Simulation summary

At the r2SCAN+rVV10 level, TlK2As (P2_1/m, No. 11) shows an elastic constant (C11) of 31.5 GPa, an elastic constant (C12) of 10.9 GPa, an elastic constant (C13) of 10.9 GPa, an elastic constant (C22) of 45.3 GPa, an elastic constant (C23) of 14.3 GPa and an elastic constant (C33) of 22.6 GPa.

According to r2SCAN shifted to the HSE06 gap, TiTl2F6 (P-3m1, No. 164) has an onset of direct absorption at 1 per μm of 5.23 eV, a theoretical onset above band gap of 0.11 eV, an onset of direct absorption at 10 per μm of 5.32 eV, a direct absorption at 589 nm of 0.00 per μm and an efficiency of an ideal solar cell 0.5 μm thick by direct absorption of 0.0 %.

At the r²SCAN level, 4H-germanium shows a thermal pressure at 300 K (a) of 1.4 MPa/K, a thermal pressure at 300 K (b) of 1.4 MPa/K and a thermal pressure at 300 K (c) of 1.4 MPa/K.

At the r²SCAN level, Mg2CrPd8 (C2/m) shows a magnetic moment of 0.00 μB/atom.